O4PtTi (space group I41md, no. 109), temperature: 300 by r2SCAN+U → lattice thermal conductivity along c at 300 K by the Boltzmann equation in r2SCAN+U 21.18 W/(m K)